- C15H11NO2S6 (space group P-1): r2SCAN+rVV10 per-atom electron population of the occupied C(2p) states 2.5, carbon 2p band centre (filled states only, valence band top at zero) -6.46 eV, per-atom electron population of the occupied H(1s) states 0.6, hydrogen 1s band centre (filled states only, valence band top at zero) -7.01 eV, per-atom electron population of the occupied O(2p) states 4.0, oxygen 2p band centre (filled states only, valence band top at zero) -6.12 eV
- mitrofanovite Pt3Te4: r2SCAN+rVV10 per-atom electron population of the occupied Pt(5d) states 8.9, occupied Pt 5d band center relative to the Fermi level -3.72 eV, per-atom electron population of the occupied Te(5s) states 1.9, occupied Te 5s band center relative to the Fermi level -11.83 eV, per-atom electron population of the occupied Te(5p) states 4.1, occupied Te 5p band center relative to the Fermi level -3.74 eV
- C12H8FeN10 (space group C2/m): r2SCAN+rVV10 per-atom electron population of the occupied H(1s) states 0.6, hydrogen 1s band centre (filled states only, valence band top at zero) -7.14 eV
- Co3PdSb12 (space group R-3): DFT (r2SCAN) per-atom electron population of the occupied Co(3d) states 8.0, occupied Co 3d band center relative to the Fermi level -2.21 eV, per-atom electron population of the occupied Pd(4d) states 9.2, occupied Pd 4d band center relative to the Fermi level -4.48 eV, per-atom electron population of the occupied Sb(5s) states 1.7, occupied Sb 5s band center relative to the Fermi level -9.79 eV
- CaAgZn2F8 (space group I-4m2): DFT (r2SCAN) per-atom electron population of the occupied Ag(4d) states 9.3, silver 4d band centre (filled states only, valence band top at zero) -1.82 eV, per-atom electron population of the occupied Zn(3d) states 9.9, zinc 3d band centre (filled states only, valence band top at zero) -3.41 eV, per-atom electron population of the occupied F(2p) states 5.8, fluorine 2p band centre (filled states only, valence band top at zero) -2.49 eV
- Hg2SIBr (space group C2/m): r2SCAN+rVV10 per-atom electron population of the occupied Hg(5d) states 9.9, mercury 5d band centre (filled states only, valence band top at zero) -6.33 eV, per-atom electron population of the occupied S(3p) states 4.8, sulfur 3p band centre (filled states only, valence band top at zero) -2.43 eV, per-atom electron population of the occupied I(5p) states 5.5, iodine 5p band centre (filled states only, valence band top at zero) -1.48 eV
- Ti3Sb (space group Pm-3n): DFT (r2SCAN) per-atom electron population of the occupied Ti(3d) states 3.0, occupied Ti 3d band center relative to the Fermi level -1.33 eV, per-atom electron population of the occupied Sb(5s) states 1.5, occupied Sb 5s band center relative to the Fermi level -10.64 eV, per-atom electron population of the occupied Sb(5p) states 3.8, occupied Sb 5p band center relative to the Fermi level -4.10 eV
- Na3SbSe3 (space group P2_13): r2SCAN+rVV10 per-atom electron population of the occupied Sb(5s) states 1.8, antimony 5s band centre (filled states only, valence band top at zero) -8.22 eV, per-atom electron population of the occupied Sb(5p) states 2.7, per-atom electron population of the occupied Se(4p) states 4.9, selenium 4p band centre (filled states only, valence band top at zero) -1.47 eV
- Pd3Pt3In (space group P6_3/m): DFT (r2SCAN) per-atom electron population of the occupied In(5p) states 2.1, occupied In 5p band center relative to the Fermi level -4.24 eV
- TiCuAs2 (space group P4/nmm): DFT (r2SCAN) per-atom electron population of the occupied As(4p) states 3.7, occupied As 4p band center relative to the Fermi level -4.49 eV
- Pt6ZnSn (space group P4/mmm): DFT (r2SCAN) per-atom electron population of the occupied Sn(5p) states 2.5, occupied Sn 5p band center relative to the Fermi level -5.17 eV
- LaNiRhSnP (space group P4/nmm): DFT (r2SCAN) per-atom electron population of the occupied Rh(4d) states 8.3, occupied Rh 4d band center relative to the Fermi level -3.11 eV, per-atom electron population of the occupied Sn(5s) states 1.3, occupied Sn 5s band center relative to the Fermi level -8.11 eV, per-atom electron population of the occupied Sn(5p) states 2.9, occupied Sn 5p band center relative to the Fermi level -3.73 eV
- KCeCr2O8 (space group P-3m1): r2SCAN+U per-atom electron population of the occupied K(3p) states 6.0, potassium 3p band centre (filled states only, valence band top at zero) -13.60 eV, per-atom electron population of the occupied Ce(5d) states 1.0, cerium 5d band centre (filled states only, valence band top at zero) -5.38 eV, per-atom electron population of the occupied Ce(4f) states 1.2, cerium 4f band centre (filled states only, valence band top at zero) -0.33 eV
- CaAg3Zn (space group I4mm): DFT (r2SCAN) per-atom electron population of the occupied Ag(4d) states 9.9, occupied Ag 4d band center relative to the Fermi level -4.96 eV, per-atom electron population of the occupied Zn(3d) states 10, occupied Zn 3d band center relative to the Fermi level -7.57 eV
- Zr5NiPb3 (space group P63/mcm): DFT (r2SCAN) per-atom electron population of the occupied Zr(4d) states 3.1, occupied Zr 4d band center relative to the Fermi level -1.65 eV, per-atom electron population of the occupied Ni(3d) states 8.8, occupied Ni 3d band center relative to the Fermi level -2.27 eV, per-atom electron population of the occupied Pb(6s) states 1.5, occupied Pb 6s band center relative to the Fermi level -9.13 eV
- Mg5AgAl (space group C2/c): DFT (r2SCAN) per-atom electron population of the occupied Ag(4d) states 9.9, occupied Ag 4d band center relative to the Fermi level -5.65 eV, per-atom electron population of the occupied Al(3p) states 3.3, occupied Al 3p band center relative to the Fermi level -2.75 eV
- C17H12O5 (space group P-1): r2SCAN+rVV10 per-atom electron population of the occupied C(2p) states 2.6, carbon 2p band centre (filled states only, valence band top at zero) -4.98 eV, per-atom electron population of the occupied H(1s) states 0.7, hydrogen 1s band centre (filled states only, valence band top at zero) -5.62 eV, per-atom electron population of the occupied O(2p) states 4.3, oxygen 2p band centre (filled states only, valence band top at zero) -4.26 eV
- CaGa2Si2 (space group P-3m1): DFT (r2SCAN) per-atom electron population of the occupied Ga(4s) states 1.0, occupied Ga 4s band center relative to the Fermi level -7.34 eV, per-atom electron population of the occupied Ga(4p) states 2.0, occupied Ga 4p band center relative to the Fermi level -4.50 eV, per-atom electron population of the occupied Si(3p) states 3.3, occupied Si 3p band center relative to the Fermi level -2.95 eV
- Cu3Ni4NbO12 (space group Im-3): r2SCAN+U per-atom electron population of the occupied Cu(3d) states 9.2, occupied Cu 3d band center relative to the Fermi level -4.13 eV, per-atom electron population of the occupied Ni(3d) states 8.0, occupied Ni 3d band center relative to the Fermi level -3.98 eV, per-atom electron population of the occupied Nb(4d) states 2.5, occupied Nb 4d band center relative to the Fermi level -4.06 eV
- Sr4Bi6O19 (space group I23): DFT (r2SCAN) per-atom electron population of the occupied Bi(6s) states 1.0, bismuth 6s band centre (filled states only, valence band top at zero) -9.12 eV, per-atom electron population of the occupied Bi(6p) states 1.1, bismuth 6p band centre (filled states only, valence band top at zero) -4.27 eV, per-atom electron population of the occupied O(2p) states 5.0, oxygen 2p band centre (filled states only, valence band top at zero) -2.21 eV
- ZrPt9Al2 (space group P4/mmm): DFT (r2SCAN) per-atom electron population of the occupied Zr(4d) states 2.9, occupied Zr 4d band center relative to the Fermi level -3.74 eV, per-atom electron population of the occupied Pt(5d) states 8.9, occupied Pt 5d band center relative to the Fermi level -3.61 eV, per-atom electron population of the occupied Al(3p) states 2.1, occupied Al 3p band center relative to the Fermi level -5.04 eV
- Zr5CuIn4 (space group P4/mmm): DFT (r2SCAN) per-atom electron population of the occupied Zr(4d) states 3.2, occupied Zr 4d band center relative to the Fermi level -1.64 eV, per-atom electron population of the occupied Cu(3d) states 9.6, occupied Cu 3d band center relative to the Fermi level -3.35 eV, per-atom electron population of the occupied In(5s) states 1.1, occupied In 5s band center relative to the Fermi level -6.19 eV
- Gd3Al4CmO12 (space group Pm): DFT (r2SCAN) occupation number n_6d per Cm atom 1.2, centroid of the occupied Cm 6d PDOS (VBM set to zero) -3.48 eV, occupation number n_5f per Cm atom 7.1, centroid of the occupied Cm 5f PDOS (VBM set to zero) -0.85 eV, per-atom electron population of the occupied O(2p) states 5.0, oxygen 2p band centre (filled states only, valence band top at zero) -2.95 eV
- Ti2NbC (space group R-3m): DFT (r2SCAN) per-atom electron population of the occupied Ti(3d) states 2.8, occupied Ti 3d band center relative to the Fermi level -2.12 eV, per-atom electron population of the occupied Nb(4d) states 4.3, occupied Nb 4d band center relative to the Fermi level -1.42 eV, per-atom electron population of the occupied C(2p) states 3.4, occupied C 2p band center relative to the Fermi level -3.41 eV
- YRu2RhC (space group P4/mmm): DFT (r2SCAN) per-atom electron population of the occupied Y(4d) states 2.0, occupied Y 4d band center relative to the Fermi level -2.65 eV, per-atom electron population of the occupied Ru(4d) states 7.1, occupied Ru 4d band center relative to the Fermi level -2.35 eV, per-atom electron population of the occupied Rh(4d) states 8.0, occupied Rh 4d band center relative to the Fermi level -3.04 eV
- Ca4FeSn8 (space group Pmm2): DFT (r2SCAN) per-atom electron population of the occupied Fe(3d) states 6.8, occupied Fe 3d band center relative to the Fermi level -2.68 eV, per-atom electron population of the occupied Sn(5s) states 1.6, occupied Sn 5s band center relative to the Fermi level -7.07 eV, per-atom electron population of the occupied Sn(5p) states 3.0, occupied Sn 5p band center relative to the Fermi level -2.37 eV
- SrLaAu2 (space group Fm-3m): DFT (r2SCAN) per-atom electron population of the occupied La(5d) states 2.5, occupied La 5d band center relative to the Fermi level -2.25 eV, per-atom electron population of the occupied La(4f) states 0.2, occupied La 4f band center relative to the Fermi level -2.27 eV, per-atom electron population of the occupied Au(5d) states 9.7, occupied Au 5d band center relative to the Fermi level -4.76 eV
- Mg6Pt2In (space group Immm): DFT (r2SCAN) per-atom electron population of the occupied Pt(5d) states 9.5, occupied Pt 5d band center relative to the Fermi level -3.47 eV, per-atom electron population of the occupied In(5s) states 1.6, occupied In 5s band center relative to the Fermi level -6.03 eV, per-atom electron population of the occupied In(5p) states 3.5, occupied In 5p band center relative to the Fermi level -2.70 eV
- CuNiMnSe3 (space group P2_1/m): r2SCAN+rVV10 per-atom electron population of the occupied Se(4p) states 4.6, occupied Se 4p band center relative to the Fermi level -3.46 eV
- Y2Pd9Ag (space group P4/mmm): DFT (r2SCAN) per-atom electron population of the occupied Y(4d) states 1.9, occupied Y 4d band center relative to the Fermi level -2.86 eV, per-atom electron population of the occupied Pd(4d) states 9.4, occupied Pd 4d band center relative to the Fermi level -2.45 eV, per-atom electron population of the occupied Ag(4d) states 9.8, occupied Ag 4d band center relative to the Fermi level -4.28 eV
- C10H10N4NiS4 (space group C2/c): r2SCAN+rVV10 per-atom electron population of the occupied H(1s) states 0.6, hydrogen 1s band centre (filled states only, valence band top at zero) -6.10 eV, per-atom electron population of the occupied S(3p) states 4.2, sulfur 3p band centre (filled states only, valence band top at zero) -3.33 eV
- C6H11NO3S (space group C2): r2SCAN+rVV10 per-atom electron population of the occupied C(2p) states 2.6, carbon 2p band centre (filled states only, valence band top at zero) -5.72 eV, per-atom electron population of the occupied H(1s) states 0.6, hydrogen 1s band centre (filled states only, valence band top at zero) -5.85 eV, per-atom electron population of the occupied O(2p) states 4.6, oxygen 2p band centre (filled states only, valence band top at zero) -4.23 eV